DFT results

r2SCAN gives tetragonal Ba2CaPd4Ge3 (space group P-4m2) an energy above hull of 108 meV/atom, a cohesive energy of 4.12 eV/atom, a states at Fermi level of 0.53 per eV per atom, an unenhanced Sommerfeld coefficient of 12.6 mJ/(mol K²) and a density of 7.16 g/cm³.
r2SCAN gives Mn4CoIrSi2 (space group P-4m2) an energy above hull of 122 meV/atom, a cohesive energy of 4.62 eV/atom, a states at Fermi level of 0.56 per eV per atom, an unenhanced Sommerfeld coefficient of 10.48 mJ/(mol K²), a density of 9.12 g/cm³ and a formation energy with spin-orbit coupling of -0.357 eV/atom.
r2SCAN gives tetragonal CoIr (space group P4/mmm) an energy above hull of 67 meV/atom, a cohesive energy of 5.86 eV/atom, a states at Fermi level of 0.96 per eV per atom, an unenhanced Sommerfeld coefficient of 4.54 mJ/(mol K²), a density of 16.51 g/cm³ and a formation energy with spin-orbit coupling of 0.058 eV/atom.
r2SCAN gives Na3U3SnS8 (space group R-3m) an energy above hull of 51 meV/atom, a cohesive energy of 4.66 eV/atom, a states at Fermi level of 0.26 per eV per atom, an unenhanced Sommerfeld coefficient of 9.2 mJ/(mol K²), a density of 5.13 g/cm³ and a formation energy with spin-orbit coupling of -1.552 eV/atom.
r2SCAN gives tetragonal ScTa2Pt9 (space group P4/mmm) an energy above hull of 68 meV/atom, a cohesive energy of 6.75 eV/atom, a states at Fermi level of 0.59 per eV per atom, an unenhanced Sommerfeld coefficient of 16.7 mJ/(mol K²), a density of 19.06 g/cm³ and a formation energy with spin-orbit coupling of -0.809 eV/atom.
r2SCAN predicts that V4FeRu3 (space group Pmmm) has an energy above hull of 57 meV/atom, a cohesive energy of 5.53 eV/atom, a states at Fermi level of 0.98 per eV per atom, an unenhanced Sommerfeld coefficient of 18.48 mJ/(mol K²) and a density of 8.88 g/cm³.
r2SCAN gives orthorhombic Ca3InAs2N (space group Immm) an energy above hull of 43 meV/atom, a cohesive energy of 3.79 eV/atom, a states at Fermi level of 0.005 per eV per atom, an unenhanced Sommerfeld coefficient of 0.084 mJ/(mol K²) and a density of 4.30 g/cm³.
r2SCAN predicts that hexagonal NdVGe3 (space group P6_3/mmc) has an energy above hull of 0.0 meV/atom, a states at Fermi level of 0.15 per eV per atom, an unenhanced Sommerfeld coefficient of 1.75 mJ/(mol K²), a density of 7.14 g/cm³ and a net moment without 4f moments of 0.00 μB per formula unit.
r2SCAN gives RbKAl2Si2 (space group P4mm) an energy above hull of 2 meV/atom, a cohesive energy of 3.15 eV/atom, a states at Fermi level of 0.15 per eV per atom, an unenhanced Sommerfeld coefficient of 2.10 mJ/(mol K²) and a density of 2.48 g/cm³.
r²SCAN+rVV10 gives tetragonal CaNiBi2 (space group P4/nmm) an energy above hull of 60 meV/atom, a cohesive energy of 3.48 eV/atom, a states at Fermi level of 0.58 per eV per atom, an unenhanced Sommerfeld coefficient of 5.44 mJ/(mol K²), a density of 8.68 g/cm³ and a formation energy with spin-orbit coupling of -0.400 eV/atom.
r2SCAN predicts that tetragonal Ca2Cu3ZnAl4 (space group P-4m2) has an energy above hull of 67 meV/atom, a cohesive energy of 3.45 eV/atom, a states at Fermi level of 0.41 per eV per atom, an unenhanced Sommerfeld coefficient of 9.7 mJ/(mol K²) and a density of 4.08 g/cm³.
r2SCAN predicts that Ca2Mg2Cu3 (space group C2/m) has an energy above hull of 72 meV/atom, a cohesive energy of 2.80 eV/atom, a states at Fermi level of 0.48 per eV per atom, an unenhanced Sommerfeld coefficient of 7.84 mJ/(mol K²) and a density of 3.47 g/cm³.